When CaRh2B2 (Fddd) is calculated with HSE06 + SOC, the undoped electrical conductivity over relaxation time along the c axis at 300 K is 60 ×10¹⁸ per Ω m s, the undoped electrical conductivity over relaxation time along the c axis at 600 K is 64 ×10¹⁸ per Ω m s and the undoped electrical conductivity over relaxation time along the c axis at 900 K is 72 ×10¹⁸ per Ω m s.
We ran r²SCAN + SOC on electron transport in As2Se3 (arsenic triselenide) (P-1) and found that its maximum power factor per unit relaxation time (PF/τ) at 300 K is 8.2 ×10¹⁰ W/(m K² s), its maximum power factor per unit relaxation time (PF/τ) at 600 K is 17 ×10¹⁰ W/(m K² s) and its maximum power factor per unit relaxation time (PF/τ) at 900 K is 21 ×10¹⁰ W/(m K² s).